DFT results

[r2SCAN+rVV10] BaSrPtZn in R3m: wavelength of the reflectance dip = 410 nm, minimum reflectance of the dip = 26 %
[HSE06 + SOC] PbZrO3 in R-3c, p-type carriers: Seebeck coefficient S at T = 900 K and doping concentration 1e+18 cm⁻³ = 706 μV K⁻¹, Seebeck coefficient S at T = 900 K and doping concentration 1e+19 cm⁻³ = 508 μV K⁻¹, Seebeck coefficient S at T = 900 K and doping concentration 1e+20 cm⁻³ = 313 μV K⁻¹, Seebeck coefficient S at T = 900 K and doping concentration 1e+21 cm⁻³ = 138 μV K⁻¹
[r2SCAN] AgAu4Zn15 in P4/mmm: per-atom electron population of the occupied Ag(4d) states = 9.8, band center ε_4d − E_F of occupied Ag states = -5.83 eV, per-atom electron population of the occupied Au(5d) states = 9.8, band center ε_5d − E_F of occupied Au states = -5.61 eV, per-atom electron population of the occupied Zn(3d) states = 10, band center ε_3d − E_F of occupied Zn states = -8.07 eV
[r2SCAN with HSE06 band edges] CuPt-ordered GaAs0.5P0.5 in R3m, As on the P site (AsP), in the growth limit that most favours this defect (remark: Its formation energy is below zero at every Fermi level, so either the crystal takes up this defect in bulk, or a competing phase that would limit it isn't listed): defect formation energy E^f for a mid-gap Fermi level = -0.17 eV
[r2SCAN+rVV10] RbLaSe2 in R-3m: elastic tensor component C11 = 70.8 GPa, elastic tensor component C12 = 21.3 GPa, elastic tensor component C13 = 22.8 GPa, elastic tensor component C33 = 54.7 GPa, elastic tensor component C44 = 22.8 GPa, elastic tensor component C14 = 8.9 GPa
[r2SCAN] V5Cr4Rh in P4/mmm (remark: metallic, and in good metals electrons carry most of the heat): B/G = 2.11, longitudinal sound velocity = 5.61 km s⁻¹, transverse sound velocity = 3.02 km s⁻¹, average acoustic velocity = 3.37 km s⁻¹, characteristic Debye temperature Θ = 429 K, glass limit of κ_lat = 1.2 W/m-K
[r2SCAN+rVV10] IrOCl3 in P42/mnm, 193Ir Mössbauer spectrum: Ir Mössbauer shift δ (w.r.t. Ir metal) = -0.06 mm/s
[r2SCAN with HSE06 band edges] ordered Ga1.5Al0.5O3 in R-3, Al vacancy (VAl): E(3−/2−) - E_VBM = 2.57 eV, E_CBM - E(3−/2−) = 2.70 eV
[r2SCAN+U shifted to the HSE06 gap] Mg2Mn3O8 in R-3m: refractive index perpendicular to the c axis at 589 nm = 2.43, index of refraction along c at a wavelength of 589 nm = 2.27
[HSE06] K2Ag2GeS4 in Fddd, Ba substituting for K (BaK), sublattice concentration 1/8: computed largest energy gap near the Fermi level = 2.025 eV, computed energy of the lowest unoccupied state relative to the highest occupied state = 0.000 eV
[r2SCAN] Mg2ZnRuO6 in R3, evaluated at temperature T = 300 K: cubic anharmonic force as a percentage of the harmonic force at classical thermal displacements = 18, % of heat-carrying phonon scattering from 4ph processes = 22, coherence contribution to lattice thermal conductivity in percent = 12
[r2SCAN+rVV10] Tb5Sb3(10-11) slab in P63/mcm, terminated by 2 Tb over Sb: vacuum work function = 3.01 eV
[PBEsol] CrFeH in Pmma, +1.5% (100) biaxial strain, out-of-plane dimension fixed: electronic DOS in a window of about ±0.2 eV centered on the Fermi energy = 0.794 states/eV per atom, ΔE vs. the undeformed cell = 7.219 meV per atom, direction-averaged in-plane stress σ_ip (positive for tension) = 9.729 GPa
[r2SCAN] BaAlTaO5 in C2/c: static k value = 19.1
[HSE06] RbCoScS3 in P21/m: computed VBM–CBM gap = 2.23 eV
[LDA] Ca3Mo2O7 in I4/mmm: electronic DOS in a window of about ±0.4 eV centered on the Fermi energy = 0.390 states/eV per atom
[r2SCAN with HSE06 band edges] La2ZnPdO6 in P21/c, V on Zn's site (remark: further charges may be stable): number of unpaired electrons in the +3 charge state = 0.00, number of unpaired electrons in the +2 charge state = 1, number of unpaired electrons in the +1 charge state = 2
[r2SCAN+rVV10 with HSE06 band edges] La3CuSnSe7 in P63, Sb substituting for Sn (SbSn), in the growth limit that most favours this defect: defect formation energy E^f for a mid-gap Fermi level = 0.56 eV
[r2SCAN] Ag5Zn2Al2 in P-1: elastic tensor component C26 = -7.0 GPa, elastic tensor component C34 = -7.1 GPa, elastic tensor component C36 = -6.5 GPa
[HSE06 + SOC] Zn2Sn2Sb3As in C2, conduction-band electrons: Seebeck coefficient S at T = 600 K and doping concentration 1e+18 cm⁻³ = -344 μV K⁻¹, Seebeck coefficient S at T = 600 K and doping concentration 1e+19 cm⁻³ = -209 μV K⁻¹, Seebeck coefficient S at T = 600 K and doping concentration 1e+20 cm⁻³ = -98 μV K⁻¹
[r2SCAN] Li2AuSn in F-43m: optical transmission window width above the lowest-energy plasmon = 0.18 eV, photon-energy span of the hyperbolic band = 0.00 eV, C* = 51, perceptual lightness L* = 67, a* (CIE 1976 L*a*b*) = 49, colour coordinate b* = 14
[r2SCAN+rVV10] Sr4As2N in I4/mmm: atomic volume = 27.8 Å3/atom
[r2SCAN] Ag2MgSnS4 in I-4, self-trapped hole (remark: no self-trapped carrier was found): self-trapping energy = 0.00 eV
[r2SCAN] CaVSeO6 in P-31c: atomic volume = 11.8 Å3/atom
[r2SCAN] Mg3Ir2In3 in P-62m: interband imaginary permittivity ε″ at 3 eV = 13, interband imaginary permittivity ε″ at 5 eV = 4.6
[r2SCAN] La3Mg5 in Cmmm: optical reflectivity R at 450 nm = 53 %, optical reflectivity R at 550 nm = 58 %, optical reflectivity R at 633 nm = 60 %, optical reflectivity R at 650 nm = 60 %
[r2SCAN] AgNiSbS3 in P212121: B_0 = 32 GPa
[r2SCAN] Ru2ZrGa in Fm-3m: electronic density of states at the Fermi level N(E_F) = 0.89 per eV per atom
[SOGGA11] V12CuGe3 in Pmmm: electronic DOS in a window of about ±0.4 eV centered on the Fermi energy = 1.310 states/eV per atom
[r2SCAN] Ni2IrPt in R-3m, (0001) surface: fluorine adsorption energy calculated with the r²SCAN functional = -1.24 eV
[r2SCAN] Y3Cu2 in Cmmm: ρ × λ (worst axis) = 23.9 ×10⁻¹⁶ Ω m²
[r2SCAN + SOC] Au7P10I in P-31m (remark: The undoped crystal's own electrons and holes change the coefficient by 10 μV/K or more up to 10¹⁸ per cm³ at 600 K and up to 10¹⁹ at 900 K, and the second set's often at heavier doping and lower temperature too. Those values, of which some even have their sign reversed, hang on the gap, and on giving electrons and holes the same relaxation time. r2SCAN usually makes a gap too narrow. HSE06 gives these bands a gap of 0.83 eV): conductivity-to-relaxation-time ratio (undoped, a direction, 300 K) = 5.6e-05 ×10¹⁸ per Ω m s, conductivity-to-relaxation-time ratio (undoped, a direction, 600 K) = 0.035 ×10¹⁸ per Ω m s, conductivity-to-relaxation-time ratio (undoped, a direction, 900 K) = 0.36 ×10¹⁸ per Ω m s, intrinsic c-axis conductivity normalised by the relaxation time τ at 300 K = 5.6e-05 ×10¹⁸ per Ω m s, intrinsic c-axis conductivity normalised by the relaxation time τ at 600 K = 0.037 ×10¹⁸ per Ω m s, intrinsic c-axis conductivity normalised by the relaxation time τ at 900 K = 0.41 ×10¹⁸ per Ω m s